Calculations on orthorhombic barium thorate (BaThO$_3$) in Imma with r2SCAN meta-GGA yield a net magnetic moment of 0.00 μB per atom.
Calculations on ScSF in C2/m with r2SCAN+D4 yield a net magnetic moment of 0.00 μB per atom.
Calculations on As2O3Te2Cl8 in P-43m with r2SCAN+D4 yield a net magnetic moment of 0.00 μB per atom.
Calculations on rhombohedral LuCa$_2$SbO$_6$ in R3 with r2SCANh yield a net magnetic moment of 0.00 μB per atom.
With rev-vdW-DF2, we obtain for scheelite-type NaTcO4 in I41/a a net magnetic moment of 0.00 μB per atom.
Calculations on monoclinic CrRuSb$_4$ (chromium ruthenium antimonide) in P2/m with r2SCAN+rVV10 yield a net magnetic moment of 0.00 μB per atom.
With r2SCAN meta-GGA, we obtain for monoclinic Ga$_2$CdTe$_2$Se$_2$ in C2 a net magnetic moment of 0.00 μB per atom.
With r2SCAN+U, we obtain for Ba3Mn2O5 in C2/m a net magnetic moment of 0.00 μB per atom.